First-principles data

Q: What does r²SCAN+rVV10 give for HfSe₂O₆ [R3, no. 146]?
A: The band-gap shift per unit pressure is -90.7 meV/GPa, the calculated volume deformation potential of the band gap a_V is 2.26 eV, the calculated direct band gap deformation potential ∂E_g,dir/∂ln V is 0.74 eV and the hydrostatic bulk modulus is 24.9 GPa.

Task: estimate the r2SCAN result for BeMgSe₂ [I-42d, no. 122].
Answer: band-gap shift per unit pressure -41.7 meV/GPa, calculated volume deformation potential of the band gap a_V 2.59 eV, calculated direct band gap deformation potential ∂E_g,dir/∂ln V 2.59 eV and hydrostatic bulk modulus 62.3 GPa

Task: estimate the r²SCAN+rVV10 result for SmNaCs₂Cl₆ [Fm-3m, no. 225] (remark: 4f levels left out).
Answer: band-gap shift per unit pressure -10.3 meV/GPa, calculated volume deformation potential of the band gap a_V 0.25 eV, calculated direct band gap deformation potential ∂E_g,dir/∂ln V 0.25 eV and hydrostatic bulk modulus 24.0 GPa

Task: estimate the r²SCAN+rVV10 result for Ba₆Rb₂Sb₅HO [I4/mcm, no. 140].
Answer: band-gap shift per unit pressure -29.8 meV/GPa, calculated volume deformation potential of the band gap a_V 0.82 eV, calculated direct band gap deformation potential ∂E_g,dir/∂ln V 1.00 eV and hydrostatic bulk modulus 27.4 GPa

Q: What does r²SCAN+U give for CrGdO₄ [I4₁22, no. 98]?
A: The band-gap shift per unit pressure is 1.8 meV/GPa, the calculated volume deformation potential of the band gap a_V is -0.24 eV, the calculated direct band gap deformation potential ∂E_g,dir/∂ln V is 0.16 eV, the d(log moment)/d(log volume) is 0.06 and the hydrostatic bulk modulus is 129 GPa.

Q: What does r2SCAN give for Cu2CrSiS4 [I-42m]?
A: The band-gap shift per unit pressure is -3.5 meV/GPa, the calculated volume deformation potential of the band gap a_V is 0.29 eV, the calculated direct band gap deformation potential ∂E_g,dir/∂ln V is 0.19 eV, the d(log moment)/d(log volume) is 0.22 and the hydrostatic bulk modulus is 82.2 GPa.

Task: estimate the r2SCAN result for Ba8Bi4O17 [Cm].
Answer: band-gap shift per unit pressure -18.6 meV/GPa, calculated volume deformation potential of the band gap a_V 1.34 eV, calculated direct band gap deformation potential ∂E_g,dir/∂ln V 1.34 eV and hydrostatic bulk modulus 72.1 GPa

Q: What does r²SCAN+rVV10 give for NH4SbCl6 [C2/c]?
A: The band-gap shift per unit pressure is 45.4 meV/GPa, the calculated volume deformation potential of the band gap a_V is -0.67 eV, the calculated direct band gap deformation potential ∂E_g,dir/∂ln V is -0.67 eV and the hydrostatic bulk modulus is 14.7 GPa.

Q: What does r2SCAN give for Cu₂AgPS₄ [Pmn2₁, no. 31]?
A: The band-gap shift per unit pressure is 52.9 meV/GPa, the calculated volume deformation potential of the band gap a_V is -4.09 eV, the calculated direct band gap deformation potential ∂E_g,dir/∂ln V is -4.50 eV and the hydrostatic bulk modulus is 77.2 GPa.

Task: estimate the r2SCAN result for Sm₄Ge₃S₁₂ [R3c, no. 161] (remark: 4f levels left out).
Answer: band-gap shift per unit pressure -9.3 meV/GPa, calculated volume deformation potential of the band gap a_V 0.53 eV, calculated direct band gap deformation potential ∂E_g,dir/∂ln V -0.14 eV and hydrostatic bulk modulus 56.8 GPa

Q: What does r2SCAN give for Bi14O20(SO4) [Cm]?
A: The band-gap shift per unit pressure is -19.3 meV/GPa, the calculated volume deformation potential of the band gap a_V is 0.97 eV, the calculated direct band gap deformation potential ∂E_g,dir/∂ln V is 1.63 eV and the hydrostatic bulk modulus is 50.2 GPa.

Task: estimate the r2SCAN result for Rb2SrTa2O7 [I4/mmm].
Answer: band-gap shift per unit pressure 8.1 meV/GPa, calculated volume deformation potential of the band gap a_V -0.71 eV, calculated direct band gap deformation potential ∂E_g,dir/∂ln V 0.40 eV and hydrostatic bulk modulus 86.7 GPa

Task: estimate the r²SCAN+rVV10 result for RhSF [P3m1].
Answer: band-gap shift per unit pressure -66.0 meV/GPa, calculated volume deformation potential of the band gap a_V 2.84 eV, calculated direct band gap deformation potential ∂E_g,dir/∂ln V 0.83 eV and hydrostatic bulk modulus 43.0 GPa

Q: What does r2SCAN give for RhCuS₂ [R-3m, no. 166]?
A: The band-gap shift per unit pressure is -5.3 meV/GPa, the calculated volume deformation potential of the band gap a_V is 0.55 eV, the calculated direct band gap deformation potential ∂E_g,dir/∂ln V is 0.50 eV and the hydrostatic bulk modulus is 102 GPa.

Task: estimate the r²SCAN+rVV10 result for CH₃O₃PPb [R-3, no. 148].
Answer: band-gap shift per unit pressure -35.1 meV/GPa, calculated volume deformation potential of the band gap a_V 0.42 eV, calculated direct band gap deformation potential ∂E_g,dir/∂ln V 0.29 eV and hydrostatic bulk modulus 12.0 GPa

Task: estimate the r2SCAN result for RuAg₃O₄ [P4₁22, no. 91].
Answer: band-gap shift per unit pressure -22.2 meV/GPa, calculated volume deformation potential of the band gap a_V 2.19 eV, calculated direct band gap deformation potential ∂E_g,dir/∂ln V 2.75 eV, d(log moment)/d(log volume) 0.18 and hydrostatic bulk modulus 98.9 GPa

Task: estimate the r2SCAN result for Ca2LaSbO6 [Pc].
Answer: band-gap shift per unit pressure 58.9 meV/GPa, calculated volume deformation potential of the band gap a_V -7.92 eV, calculated direct band gap deformation potential ∂E_g,dir/∂ln V -7.94 eV and hydrostatic bulk modulus 134 GPa

Q: What does r²SCAN+rVV10 give for (C₁₀H₁₀N₂I)(PF₆) [C2/m, no. 12]?
A: The band-gap shift per unit pressure is -65.3 meV/GPa, the calculated volume deformation potential of the band gap a_V is 0.72 eV, the calculated direct band gap deformation potential ∂E_g,dir/∂ln V is 0.71 eV and the hydrostatic bulk modulus is 11.1 GPa.

Q: What does r2SCAN give for PbWO₆Se [P-1, no. 2]?
A: The band-gap shift per unit pressure is -80.5 meV/GPa, the calculated volume deformation potential of the band gap a_V is 3.90 eV, the calculated direct band gap deformation potential ∂E_g,dir/∂ln V is 4.10 eV and the hydrostatic bulk modulus is 48.4 GPa.

Task: estimate the r²SCAN+rVV10 result for ThCl₄ [I4₁/amd, no. 141].
Answer: band-gap shift per unit pressure 5.0 meV/GPa, calculated volume deformation potential of the band gap a_V -0.19 eV, calculated direct band gap deformation potential ∂E_g,dir/∂ln V -0.33 eV and hydrostatic bulk modulus 37.1 GPa